Simulation summary

We ran DFT-PBEsol on CuPtTa [P-6m2] and found that its unit cell volume is 43.69 Å³ and its number of formula units Z is 1. When PtSb4 [Ccce] is calculated with DFT-PBE, the cell volume (Z = 4) is 528.5 Å³ and the volume per atom is 26.43 Å³. When CuLi3F6 [R3] is calculated with SevenNet-0 (machine-learned potential), the cell volume V (hexagonal axes) is 304.4 Å³ and the number of formula units Z is 3. We ran DFT-r2SCAN on BaNiTe2O8 [R-3] and found that its cell volume (hexagonal axes, Z = 3) is 524.1 Å³. When VCuAg6F12 [R-3] is calculated with PBE+U, the volume of the unit cell (hexagonal axes, Z = 3) is 943.8 Å³. When GaBaGeH [P3m1] is calculated with PET-OMat-S (machine-learned potential), the cell volume V is 87.00 Å³, the number of atoms in the cell is 4 and the volume per atom is 21.75 Å³. When BiIn2Se4 [Imma] is calculated with DFT-PBEsol, the unit-cell volume (28 atoms) is 814.9 Å³ and the volume per atom is 29.11 Å³. When In2Ni3Se2 shandite is calculated with DFT-r2SCAN, the volume of the unit cell (hexagonal axes, 21 atoms) is 359.9 Å³ and the volume per atom is 17.14 Å³.